First-principles data

Within r²SCAN+D3(BJ), rhombohedral VSe2 in R-3m (on the lattice of SnSe2) is found to have an average nearest-neighbour interatomic distance of 2.589 angstrom and an average distance from the V site to its 6 nearest neighbors of 2.591 angstrom.

Within r2SCAN, monoclinic ordered TiGe0.25Si0.75 in P2_1/m is found to have a direction-averaged coefficient of linear thermal expansion (CLTE) at room temperature of 8.6 10⁻⁶/K, a linear thermal expansivity α averaged over the range 300–1000 K of 9.6 10⁻⁶/K, a coefficient of thermal expansion at room temperature in the full quasiharmonic approximation of 8.9 10⁻⁶/K, an electronic contribution to the CTE of 0.1 10⁻⁶/K, a Gruneisen constant at room temperature of 1.57 and a thermal pressure coefficient at room temperature of 3.7 MPa/K.

Within r2SCAN, monoclinic ScHf3Zr2N6 in C2/m is found to have an elastic constant C44 of 216 GPa, an elastic constant C55 of 153 GPa, an elastic constant C66 of 150 GPa, an elastic constant C15 of 34.6 GPa, an elastic constant C25 of -18.4 GPa and an elastic constant C35 of -8.1 GPa.

tetragonal ZrPd9Cu2 in P4/mmm was studied in r2SCAN, where its mean Bader charge on zirconium atoms equals 1.84 e, its mean Bader charge on palladium atoms equals -0.27 e and its mean Bader charge on copper atoms equals 0.30 e.

Within r²SCAN+rVV10, tetragonal NH4(HF)4F in I4_1/a is found to have an E above hull of 3 meV per atom, a crystal binding energy relative to isolated atoms of 3.40 eV per atom and a mass per unit volume of 1.53 g cm⁻³.

Within HSE06, monoclinic Na2PaIrO6 in C2/m is found to have a calculated minimum direct band gap of 1.16 eV.

Within r²SCAN+rVV10, orthorhombic CsLuZnTe2Se in Cmcm is found to have a cesium 5p occupation number per atom of 6.0, a Cs 5p-band center vs. VBM (occupied states) of -8.55 eV, a lutetium 5d occupation number per atom of 2.0, a lutetium 4f occupation number per atom of 14, a Lu 4f-band center vs. VBM (occupied states) of -4.95 eV and a zinc 3d occupation number per atom of 10.

Within r²SCAN shifted to the HSE06 gap, Cs3Ag2O4 in Cmcm is found to have a refractive index n (λ → ∞) of 2.08, an optical dielectric constant of 4.31, a refractive index at 589 nm of 2.77, a birefringence Δn at long wavelengths of 0.483, a Δn at 589 nm of 1.894 and a direct optical absorption onset E_onset at 1 μm⁻¹ of 2.09 eV.

monoclinic ThTi2O6 in C2/c (at 300 K) was studied in r2SCAN, where its κph equals 4.2 W/mK, its isotopically pure κph equals 4.2 W/mK, its κph with boundary scattering for 100 nm grains equals 3.1 W/mK, its thermal diffusivity due to phonons equals 1.6 mm²/s, its volumetric heat capacity at constant volume equals 2.59 MJ/(m³ K) and its heat-capacity-weighted anharmonic linewidth (% of frequency) equals 3.0.

diopside (CaMgSi2O6) was studied in r2SCAN, where its calculated energy band gap equals 5.98 eV.

NiAmAtO6 in P312 was studied in r²SCAN+U, where its Drude plasma frequency equals 0.32 eV, its Fermi velocity vF (rms) equals 1.44 ×10⁵ m/s, its ρ0 × λ equals 706 ×10⁻¹⁶ Ω m², its minimum plasma frequency equals 0.29 eV, its ωp,max equals 0.39 eV and its product of resistivity and electron mean free path along the most favourable axis equals 519 ×10⁻¹⁶ Ω m².

Within MACE-MPA-0+D3(BJ) (machine-learned potential), monoclinic Ga4TeSe2S in Pm is found to have a minimum optical phonon frequency ω_min at the Γ point (imaginary modes negative) of 55.04 cm^-1.

Within r²SCAN+rVV10, the Bi–Sc exchange defect in rhombohedral Bi3ScS6 in R-3 (charge: 0) is found to have a defect formation energy E_form of a closely spaced antisite pair of 0.44 eV.

tetragonal YTiMnGe2 in I-4m2 was studied in r2SCAN, where its magnetic moment per atom equals 0.00 μB/atom.

Within r2SCAN, Y4ZnGa3 in Pmm2 is found to have a density of states at the Fermi level of 0.67 per eV per atom.

Within r²SCAN+rVV10, BiSb3S6 in P21/m is found to have a donor level depth EC − ED (hydrogenic model) of 2.6 meV, an effective donor Bohr radius aD of 61.8 angstrom and an effective static dielectric constant seen by a point charge of 45.9.

Within r2SCAN, Y2Mg2Zn15 in R-3m is found to have a number of electrons outside the atoms per formula unit of 0.06.

orthorhombic Mn2Co3Si in Cmmm was studied in r2SCAN, where its volume per atom equals 11.2 Å³ per atom.

Ta2S8I in I422 was studied in r²SCAN+rVV10, where its mean atoms-in-molecules (AIM) basin volume for Ta equals 11.8 Å³, its mean atoms-in-molecules (AIM) basin volume for S equals 23.8 Å³ and its mean atoms-in-molecules (AIM) basin volume for I equals 42.1 Å³.

trigonal ScAgNiGa in P-3m1 was studied in HSE06 (remark: doubtful: it includes the strain energy of another functional's geometry), where its total-energy difference E − E_P63mc equals 4.03 meV per atom.

monoclinic Li2AlGaI8 in C2 (+0.75% uniaxial strain along [001]) was studied in optB88-vdW, where its calculated direct band gap equals 2.678 eV.

triclinic C9H9NO2 in P-1 was studied in r²SCAN+rVV10 shifted to the HSE06 gap, where its direct optical absorption onset E_onset at 1 μm⁻¹ equals 3.99 eV, its calculated excess of the optical onset over the energy gap equals 0.02 eV, its direct optical absorption onset E_onset at 10 μm⁻¹ equals 4.15 eV, its optical absorption coefficient for vertical transitions at a wavelength of 589 nm equals 0.00 per μm and its ideal solar cell efficiency for a 0.5 μm thick absorber with direct absorption only equals 0.0 %.

monoclinic BaC2O5 in Pc (start: r²SCAN) was studied in G₀W₀@r²SCAN, where its minimum direct band gap Eg (G0W0 on r2SCAN) equals 9.18 eV and its Eg,dir − Eg (G0W0 on r2SCAN) equals 0.03 eV.

Within PBEsol, PdGa2F6 in Fm-3m is found to have a polycrystalline Poisson's ratio ν (Hill average) of 0.373, a polycrystalline P-wave velocity of 2.789 km s⁻¹, an aggregate shear-wave velocity VS of 1.255 km s⁻¹ and a Debye characteristic temperature from elastic data of 170.8 K.